antiperovskite AlCLa₃ | PBEsol | N(E) within ~0.4 eV of E_F: 0.817 states/eV per atom | highest Γ-point phonon frequency of the simulation cell: 391.5 cm⁻¹
Ag₂HfSSe₂ (space group C2/m, monoclinic) | OFR2 | volume per atom: 22.4 A^3/atom